According to DFT (LDA), the Mg-Sc-Fe compound MgSc₂Fe [P4/mmm, No. 123] ((001) biaxial strain, ε = +1%) (remark: doubtful) has a mean Fermi velocity of 3.282 10⁵ m/s.

According to hybrid DFT (HSE06), Mo₂Ga₂C (molybdenum gallium carbide) [P6₃/mmc, No. 194] has a density of states within about 0.2 eV of the Fermi level of 0.276 states/eV per atom.

At the hybrid DFT (HSE06) level, interstitial H in amorphous SrTiO3 (mean over sites) (remark: this method failed its lab check; a learned potential made the glass; the carrier often lies away from the defect) shows a transition level above valence band (+1/0) of 3.83 eV, a transition level below conduction band (+1/0) of 0.97 eV, a transition level above valence band (0/-1) of 3.89 eV and a transition level below conduction band (0/-1) of 0.91 eV.

According to DFT (r2SCAN), La2YPt2AgIn3 [Amm2] has a states at the Fermi level per eV per atom of its element (In 5p) of 0.51.

According to r²SCAN shifted to the HSE06 gap, BaSr₅O₆ (barium strontium oxide) [C2/m, No. 12] has a refractive index at long wavelengths of 1.85, an electronic permittivity of 3.40, a refractive index at 589 nm of 1.88, a birefringence at long wavelengths of 0.001, a birefringence at 589 nm of 0.001 and a Abbe number of 35.

According to DFT (r2SCAN), the Zr-Ir-Ga compound Zr₂Ir₂Ga [C2/c, No. 15] has a mean Bader charge (Zr) of 1.67 e, a mean Bader charge (Ir) of -1.60 e and a mean Bader charge (Ga) of -0.15 e.

At the r²SCAN+rVV10 level, the (10-17) surface of CaPbTe₂ (calcium lead telluride) [R-3m, No. 166] shows a surface energy of 0.46 J/m2.

At the hybrid DFT (HSE06) level, Cu₃Ta₇O₁₉ (copper tantalum oxide) [P6₃/m, No. 176] shows a calculated least direct gap of 2.65 eV.

At the vdW-DF2 level, LaAuGa2 [R-3m] shows a volume of 24.8 Å³/atom.

According to r²SCAN+SOC, electrons in Bi2GeTe4 [R-3m] (remark: The undoped crystal's own electrons and holes change the coefficient by 10 μV/K or more up to 10¹⁸ per cm³ at 300 K, up to 10¹⁹ at 600 K and up to 10²⁰ at 900 K, and the second set's often at heavier doping and lower temperature too. Those values, of which some even have their sign reversed, hang on the gap, and on giving electrons and holes the same relaxation time. r2SCAN usually makes a gap too narrow. HSE06 gives these bands a gap of 0.07 eV) has a highest power factor over relaxation time (300 K) of 3.2 ×10¹⁰ W/(m K² s), a highest power factor over relaxation time (600 K) of 24 ×10¹⁰ W/(m K² s) and a highest power factor over relaxation time (900 K) of 52 ×10¹⁰ W/(m K² s).

At the PET-OMat-S (machine-learned potential) level, Hf2FeCo6 [C2/m] (+1% biaxial strain in the (010) plane) shows a volume of 12.9 Å³/atom.

At the r²SCAN+rVV10 level, amorphous Hf59Ti31Si10 oxide (remark: a learned potential made the glass; this method failed its lab check; its conductivities tend to be low) shows a Allen-Feldman thermal conductivity (100 K) of 0.372 W/(m K), a Allen-Feldman thermal conductivity (150 K) of 0.531 W/(m K), a Allen-Feldman thermal conductivity (200 K) of 0.655 W/(m K), a Allen-Feldman thermal conductivity (250 K) of 0.749 W/(m K), a Allen-Feldman thermal conductivity (400 K) of 0.906 W/(m K) and a Allen-Feldman thermal conductivity (500 K) of 0.957 W/(m K).

At the DFT (r2SCAN) level, the Ca-Mg-In compound Ca₄MgIn₃ [R-3m, No. 166] shows an absorption of a small sphere in water (400 to 700 nm) of 23 μm²/μm³ and an absorption of a small sphere in water (700 to 1350 nm) of 7.4 μm²/μm³.

According to r²SCAN50, As₂Se₅ [Fdd2, No. 43] has a calculated band gap of 5.13 eV.

At the r²SCAN+rVV10 level, CaZn₂As₂ (calcium zinc arsenide) [P-3m1, No. 164] (elements: metals) shows an energy of the cheapest swap of two unlike atoms of 2.81 eV.

According to HSE06+SOC, mobile holes (h⁺) in Ba₂NF [R-3m, No. 166] has a highest power factor over relaxation time (300 K) of 23 ×10¹⁰ W/(m K² s), a highest power factor over relaxation time (600 K) of 28 ×10¹⁰ W/(m K² s) and a highest power factor over relaxation time (900 K) of 30 ×10¹⁰ W/(m K² s).